Calculated properties

According to DFT (PBE), U3Fe2Si7 (Cmmm) has a unit cell volume of 389.3 Å³ and a number of formula units Z of 2.
At the DFT (PBEsol) level, Ba2PtPd (P21/m, monoclinic) shows a unit cell volume of 227.1 Å³ and a number of formula units Z of 2.
At the r2SCAN meta-GGA level, MgCdS2 (R3m) shows a unit cell volume (hexagonal axes) of 287.8 Å³, a number of atoms in the cell of 12 and a volume per atom of 23.98 Å³.
According to DFT (PBEsol), La3RhZn3Ge2 (P-62m) has a unit cell volume of 189.2 Å³ and a number of formula units Z of 1.
According to r2SCANh, delafossite CoPdO2 (R-3m, rhombohedral) has a unit cell volume (hexagonal axes) of 121.7 Å³ and a number of formula units Z of 3.
At the r2SCAN+rVV10 level, CH8N10 (P-1, triclinic) shows a unit cell volume of 340.5 Å³ and a number of atoms in the cell of 38.
At the DFT (PBEsol) level, CaGa2S4 (I4/m, tetragonal) shows a unit cell volume (14 atoms) of 321.9 Å³.
At the MACE-MPA-0 (machine-learned potential) level, NaBiTe2 (R-3m, rhombohedral) shows a unit cell volume (hexagonal axes, 12 atoms) of 403.0 Å³.
According to DFT (PBEsol), Na4K2I5Cl (C2/m, monoclinic) has a unit cell volume (Z = 2) of 819.0 Å³.
At the r2SCAN meta-GGA level, Zr4BeC4 (P3m1, trigonal) shows a unit cell volume of 110.2 Å³ and a number of formula units Z of 1.
At the DFT (PBEsol) level, Pd3Au2AgSn6 (C2/m, monoclinic) shows a unit cell volume (24 atoms) of 502.3 Å³.
According to DFT (PBEsol), HfTiVMoO8 (P2, monoclinic) has a unit cell volume (12 atoms) of 145.5 Å³ and a volume per atom of 12.12 Å³.
At the PET-MAD-S 1.6 (machine-learned potential) level, FeAsS (P21/c) shows a unit cell volume of 170.8 Å³ and a number of formula units Z of 4.
At the MACE-MPA-0 (machine-learned potential) level, Zr2AlN (P63/mmc, hexagonal) shows a unit cell volume of 131.6 Å³ and a number of atoms in the cell of 8.
According to r2SCAN meta-GGA, Ti6Ga2C (Fm-3m) has a unit cell volume (36 atoms) of 546.1 Å³.
According to DFT (PBEsol), rock-salt PbSe (Fm-3m) has a unit cell volume (Z = 4) of 227.4 Å³ and a volume per atom of 28.42 Å³.
At the r2SCAN+rVV10 level, HfTaSe4 (C2/m, monoclinic) shows a unit cell volume of 281.9 Å³ and a number of formula units Z of 2.
At the DFT (PBEsol) level, NiSe (F-43m, cubic) shows a unit cell volume (Z = 4) of 144.8 Å³ and a volume per atom of 18.10 Å³.
According to r2SCAN+U, Co7AuAs16O48 (C2/m, monoclinic) has a unit cell volume (144 atoms) of 1454 Å³.
According to DFT (PBEsol), SnSi7C8 (F-43m) has a unit cell volume of 703.0 Å³ and a number of formula units Z of 4.
According to r2SCAN meta-GGA, ZnF2 (Fm-3m, cubic) has a unit cell volume (Z = 4) of 124.0 Å³.
According to MACE-MPA-0 (machine-learned potential), NaNbN2 (R-3m, rhombohedral) has a unit cell volume (hexagonal axes) of 148.3 Å³ and a number of atoms in the cell of 12.
At the SevenNet-l3i5+D3(BJ) (machine-learned potential) level, LiTaO3 (Pnma, orthorhombic) shows a unit cell volume of 202.1 Å³ and a number of atoms in the cell of 20.
According to r2SCAN meta-GGA, Sr2SiCN4 (C2/m, monoclinic) has a unit cell volume (16 atoms) of 291.5 Å³.